{"formula": "CuZnHgBSe4", "sg": "No. 82", "xc": "hybrid DFT (HSE06)", "calculated bandgap [eV]": 1.3}